monoclinic Mg7Y4Si6 [#12] / r²SCAN / shortest Mg–Si distance 2.56 Å / shortest Y–Si distance 2.98 Å
triclinic Pu2NaF8 [#2] / r²SCAN / shortest Pu–F distance 2.27 Å / shortest Na–F distance 2.30 Å